Calculated properties

crystal	symmetry	theory	remark	result
BaCaZnP<sub>2</sub>	Cmc2<sub>1</sub>	r2SCAN+SOC	The undoped crystal's own electrons and holes change the coefficient by 10 μV/K or more up to 10¹⁸ per cm³ at 900 K, and the second set's often at heavier doping and lower temperature too. Those values hang on the gap, and on giving electrons and holes the same relaxation time. r2SCAN usually makes a gap too narrow. HSE06 gives these bands a gap of 1.18 eV	undoped conductivity over relaxation time (600 K) 0.0012 ×10¹⁸ per Ω m s; undoped conductivity over relaxation time (900 K) 0.037 ×10¹⁸ per Ω m s
Sr<sub>2</sub>Zn<sub>2</sub>Sb<sub>2</sub>O	P6<sub>3</sub>/mmc	r2SCAN+SOC	The undoped crystal's own electrons and holes change the coefficient by 10 μV/K or more up to 10¹⁸ per cm³ at 900 K, and the second set's often at heavier doping and lower temperature too. Those values hang on the gap, and on giving electrons and holes the same relaxation time. r2SCAN usually makes a gap too narrow. HSE06 gives these bands a gap of 0.94 eV	undoped conductivity over relaxation time (a, 600 K) 0.0073 ×10¹⁸ per Ω m s; undoped conductivity over relaxation time (a, 900 K) 0.13 ×10¹⁸ per Ω m s
Pt3Si	C2/m	r2SCAN+SOC	The undoped crystal's own electrons and holes change the coefficient by 10 μV/K or more up to 10²¹ per cm³ at 300 K, up to 10²¹ at 600 K and up to 10²¹ at 900 K, and the second set's often at heavier doping and lower temperature too. Those values hang on the overlap, and on giving electrons and holes the same relaxation time	undoped conductivity over relaxation time (third, 300 K) 49 ×10¹⁸ per Ω m s; undoped conductivity over relaxation time (third, 600 K) 57 ×10¹⁸ per Ω m s; undoped conductivity over relaxation time (third, 900 K) 67 ×10¹⁸ per Ω m s
Bi<sub>4</sub>GeSe<sub>7</sub>	P-3m1	HSE06+SOC	-	undoped conductivity over relaxation time (a, 300 K) 0.0088 ×10¹⁸ per Ω m s; undoped conductivity over relaxation time (a, 600 K) 0.26 ×10¹⁸ per Ω m s; undoped conductivity over relaxation time (a, 900 K) 1.2 ×10¹⁸ per Ω m s
Bi2Ge3Te6	R3m	HSE06+SOC	-	undoped conductivity over relaxation time (a, 300 K) 11 ×10¹⁸ per Ω m s; undoped conductivity over relaxation time (a, 600 K) 19 ×10¹⁸ per Ω m s; undoped conductivity over relaxation time (a, 900 K) 27 ×10¹⁸ per Ω m s
CsCeCuS<sub>3</sub>	Cmcm	r2SCAN+SOC	The undoped crystal's own electrons and holes change the coefficient by 10 μV/K or more up to 10¹⁸ per cm³ at 600 K and up to 10¹⁹ at 900 K, and the second set's often at heavier doping and lower temperature too. Those values hang on the gap, and on giving electrons and holes the same relaxation time. r2SCAN usually makes a gap too narrow	undoped conductivity over relaxation time (a, 600 K) 0.021 ×10¹⁸ per Ω m s; undoped conductivity over relaxation time (a, 900 K) 0.34 ×10¹⁸ per Ω m s; undoped conductivity over relaxation time (b, 600 K) 0.0045 ×10¹⁸ per Ω m s; undoped conductivity over relaxation time (b, 900 K) 0.046 ×10¹⁸ per Ω m s
BaAgAs	P6<sub>3</sub>/mmc	r2SCAN+SOC	The undoped crystal's own electrons and holes change the coefficient by 10 μV/K or more up to 10¹⁸ per cm³ at 600 K and up to 10¹⁹ at 900 K, and the second set's often at heavier doping and lower temperature too. Those values hang on the gap, and on giving electrons and holes the same relaxation time. r2SCAN usually makes a gap too narrow. HSE06 gives these bands a gap of 0.65 eV	undoped conductivity over relaxation time (300 K) 0.00054 ×10¹⁸ per Ω m s; undoped conductivity over relaxation time (600 K) 0.084 ×10¹⁸ per Ω m s; undoped conductivity over relaxation time (900 K) 0.70 ×10¹⁸ per Ω m s
AgPdO<sub>2</sub>	P2/m	HSE06+SOC	-	undoped conductivity over relaxation time (600 K) 8.5e-05 ×10¹⁸ per Ω m s; undoped conductivity over relaxation time (900 K) 0.0083 ×10¹⁸ per Ω m s
Ba<sub>2</sub>PdO<sub>3</sub>	Immm	r2SCAN+SOC	The undoped crystal's own electrons and holes change the coefficient by 10 μV/K or more up to 10¹⁸ per cm³ at 300 K, up to 10²⁰ at 600 K and up to 10²⁰ at 900 K, and the second set's often at heavier doping and lower temperature too. Those values, of which some even have their sign reversed, hang on the gap, and on giving electrons and holes the same relaxation time. r2SCAN usually makes a gap too narrow. HSE06 gives these bands a gap of 1.70 eV	undoped conductivity over relaxation time (c, 300 K) 0.0034 ×10¹⁸ per Ω m s; undoped conductivity over relaxation time (c, 600 K) 0.11 ×10¹⁸ per Ω m s; undoped conductivity over relaxation time (c, 900 K) 0.34 ×10¹⁸ per Ω m s
indium monosulfide	P6<sub>3</sub>/mmc	HSE06+SOC	-	undoped conductivity over relaxation time (a, 900 K) 9e-05 ×10¹⁸ per Ω m s; undoped conductivity over relaxation time (c, 900 K) 0.00017 ×10¹⁸ per Ω m s
RhBO<sub>3</sub>	R-3c	r2SCAN+SOC	The undoped crystal's own electrons and holes change the coefficient by 10 μV/K or more up to 10¹⁸ per cm³ at 900 K, and the second set's often at heavier doping and lower temperature too. Those values hang on the gap, and on giving electrons and holes the same relaxation time. r2SCAN usually makes a gap too narrow. HSE06 gives these bands a gap of 3.13 eV	undoped conductivity over relaxation time (a, 900 K) 0.0020 ×10¹⁸ per Ω m s; undoped conductivity over relaxation time (c, 900 K) 0.0021 ×10¹⁸ per Ω m s
6H-zinc selenide	-	r2SCAN+SOC	-	undoped conductivity over relaxation time (900 K) 7.8e-05 ×10¹⁸ per Ω m s